NbLi₇O₆ (R3)
functional: derived from HSE06, and from the study of self-trapping (r²SCAN, with the carrier's self-interaction removed), with any spin-orbit correction
computed band gap (including any spin-orbit correction) minus the self-trapped electron level depth: 3.54 eV